Simulation summary

With HSE, we obtain for the gallium ruthenium oxide GaRuO4 (space group Cmmm) a calculated band gap of 1.2 eV. Calculations on the Ti-Co-Be-Ga compound TiCo6Be2Ga3 (space group Immm) with r²SCAN yield a calculated band gap of 0.0 eV. With HSE, we obtain for BaLaGe2 (space group Cmcm) a calculated band gap of 0.0 eV. Calculations on Mg2H2O3 (space group P-3m1) (-1% [11-20] uniaxial strain) with N12 yield a calculated band gap of 4.2 eV. Calculations on the bismuth vanadium oxide BiV5O10 (space group P1) with r2SCAN+U yield a calculated band gap of 0.1 eV. Calculations on RbHoBr4 (space group C2/c) with r2SCAN+rVV10 (remark: 4f levels left out) yield a calculated band gap of 4.5 eV. Calculations on FeIr6Cu (space group P4/mmm) with HSE yield a calculated band gap of 0.0 eV. Calculations on C9H21CuIN3 (space group P-1) with HSE yield a calculated band gap of 4.2 eV. Calculations on Ca2NiO4 (space group I4/mmm) (spins alternating (110) planes) with r²SCAN yield a calculated band gap of 0.0 eV. With WC, we obtain for the scandium carbide Sc4C3 (space group I-43d) a calculated band gap of 0.3 eV. Measurements on TiO2 (C2/m) find a band gap of 3.0 eV (TiO2 (B), n-type). Calculations on TiO2(B) (space group C2/m) with optB88-vdW yield a calculated band gap of 2.8 eV. With HSE, we obtain for the barium cerium actinium nitride BaCeAcN3 (space group P21/m) a calculated band gap of 1.9 eV. Calculations on CsKZrCl6 (space group P-31c) with HSE yield a calculated band gap of 5.2 eV. Calculations on the lithium manganese titanium oxide Li3Mn3Ti2O10 (space group P-1) with HSE yield a calculated band gap of 2.9 eV. With HSE, we obtain for the Ti-Ta-Mo compound TiTaMo5 (space group Fmm2) a calculated band gap of 0.0 eV. Calculations on the Fe-Rh-Zn compound Fe4Rh5Zn (space group P4/mmm) with GGA-PBEsol yield a calculated band gap of 0.0 eV. Experimentally, unstrained CuGaSe2 (I-42d) has a band gap of 1.68 eV (bulk). Calculations on chalcopyrite CGSe (biaxial ε∥ = -1.6%, (110) plane) with GGA-PBEsol yield a calculated band gap of 0.2 eV. With rVV10, we obtain for MgLu3O (space group Pmmm) a calculated band gap of 0.0 eV. With HSE, we obtain for the potassium neptunium tantalum oxide K2NpTaO6 (space group Fm-3m) a calculated band gap of 2.7 eV. Calculations on the thallium calcium bismuth chloride TlCaBiCl6 (space group P-31c) with HSE yield a calculated band gap of 4.4 eV. With HSE, we obtain for kalistrontite (potassium strontium sulfate) a calculated band gap of 7.9 eV. With HSE, we obtain for the calcium silicide Ca3Si5 (space group P-62m) a calculated band gap of 0.0 eV. Calculations on the Ti-Ta-Mo-Rh compound TiTaMoRh (space group F-43m) with r²SCAN yield a calculated band gap of 0.0 eV. With vdW-DF2, we obtain for the hafnium molybdenum nitride Hf3Mo4N7 (space group C2/m) a calculated band gap of 0.0 eV.